Computed values

r2SCAN+rVV10 run on monoclinic Al1 Ca2 O6 Ta1 (space group P21/c) finished: unit cell volume (Z = 2) = 219.6 Å³
PBEsol run on orthorhombic Ge2 Ir1 Ru1 (space group Pmn21) finished: conventional cell volume = 117.7 Å³, number of atoms in the cell = 8
optB88-vdW run on Na2AuAs (space group Cmcm) finished: unit cell volume = 364.6 Å³, number of formula units Z = 4
PBEsol run on orthorhombic Ta7 W1 (space group Cmmm) finished: cell volume (Z = 2) = 278.1 Å³